First-principles data

According to r²SCAN+rVV10 shifted to the HSE06 gap, C20H15AuN2Sn (C2/c) has a n$_b$(589 nm) of 1.83, a principal index of refraction at λ = 589 nm with vibration direction 8° from c of 1.84 and a principal refractive index at 589 nm (axis close to the bc-plane normal) of 1.89.

According to r²SCAN+rVV10 shifted to the HSE06 gap, Ba$_3$SnP$_4$ (Pnma, orthorhombic) has a refractive index n$_a$ at 589 nm of 3.79, a n$_b$(589 nm) of 2.71 and a n (E ∥ c, λ = 589 nm) of 3.57.